Crystal	Symmetry	Method	Result
Ni3Cu3Sn2	#6	PET-OMAD-S (machine-learned potential)	unit cell volume (8 atoms) 104.1 Å³
BaRe2Si2	#70	DFT-r2SCAN	unit cell volume (40 atoms) 856.8 Å³; volume per atom 21.42 Å³
ZrTiSi2O8	#143	DFT-r2SCAN	unit cell volume 232.4 Å³; number of formula units Z 1; volume per atom 19.37 Å³
Ge3Si	#31	GFN1-xTB (tight binding)	unit cell volume 189.9 Å³; number of formula units Z 2
KAgBi3	#107	DFT-r2SCAN	unit cell volume 335.8 Å³; number of atoms in the cell 10
ordered Zr0.25Ti0.75Si	#6	PET-MAD-S 1.6 (machine-learned potential)	unit cell volume (8 atoms) 124.7 Å³
SiGe4C	P3m1	DFT-HSE06	unit cell volume 112.1 Å³; number of atoms in the cell 6
Ca4Nd4Cu3Al2O16	I4/mmm	DFT-r2SCAN	unit cell volume 697.2 Å³; number of formula units Z 2